Calculated properties

HgS2Zn (space group P6_3mc, No. 186) was studied in PBE, where its unit-cell volume (8 atoms) equals 187.3 Å³.
Li2SiO3 (space group Cmc21) was studied in r2SCAN, where its unit-cell volume equals 233.1 Å³ and its number of atoms in the cell equals 24.